Simulation summary

1. C12H15ClO3 (P-1): r2SCAN+rVV10 principal component of the electric field gradient at the chlorine site 33.9 ×10²¹ V/m², electric field gradient asymmetry η at the chlorine nucleus 0.01, absolute value of the nuclear quadrupole coupling constant of chlorine 67.1 MHz, highest nuclear quadrupole resonance frequency of chlorine 33.5 MHz
2. LiCuNp2O2Te2 (P-4m2): r²SCAN principal component of the electric field gradient at the lithium site 0.007 ×10²¹ V/m², electric field gradient asymmetry η at the lithium nucleus 0.03, absolute value of the nuclear quadrupole coupling constant of lithium 0.0063 MHz, highest nuclear quadrupole resonance frequency of lithium 0.0031 MHz, principal component of the electric field gradient at the copper site -0.79 ×10²¹ V/m², electric field gradient asymmetry η at the copper nucleus 0.54